Simulation summary

Crystal & Space group & Theory & Remark & Result \\
\hline
Li$_2$Ga$_2$Se$_3$S & C2 & SevenNet-0 (machine-learned potential) & - & volume of the conventional unit cell 372.1 Å³; number of formula units Z 2 \\
AuCuO$_4$F$_2$ & C2 & PBE+D3(BJ) & - & volume of the conventional unit cell (Z = 2) 213.0 Å³ \\
B$_3$AlP$_2$Sb$_2$ & Amm2 & DFT-PBEsol & - & volume of the conventional unit cell 270.7 Å³; number of formula units Z 2 \\
V2CAs & P63/mmc & PET-OMAD-S (machine-learned potential) & - & volume of the conventional unit cell (Z = 2) 92.19 Å³ \\
MgGa$_2$Ge & P4/mmm & OFR2 & doubtful: it relaxed to a cell whose proportions differ from the given one's by over 8% & volume of the conventional unit cell 71.03 Å³; number of atoms in the cell 4 \\
YNiPb & P63mc & DFT (r2SCAN) & - & volume of the conventional unit cell (Z = 2) 129.0 Å³ \\
TiAgZn & P$\bar{6}$m2 & DFT (LDA) & - & volume of the conventional unit cell (Z = 1) 44.61 Å³ \\
La$_3$Re$_2$O$_{10}$ & C2/m & DFT (r2SCAN) & - & volume of the conventional unit cell 400.2 Å³; number of formula units Z 2 \\